First-principles data

formula & space group & functional & remark & purely electronic Pockels coefficient r51 [pm/V] & purely electronic Pockels coefficient r13 [pm/V] & purely electronic Pockels coefficient r33 [pm/V] & purely electronic Pockels coefficient r23 [pm/V] & purely electronic Pockels coefficient r42 [pm/V] \\
\hline
Cu3TaTe2Se2 & Cmm2 & r²SCAN and r²SCAN+rVV10 & signs depend on the cell's orientation & -1.73 & -1.61 & 1.21 & 0.68 & 0.67 \\